PET-OMAD-S (machine-learned potential) run on orthorhombic Nb2Pd3Pt (Pmm2, #25) finished: formation energy = -0.54 eV per atom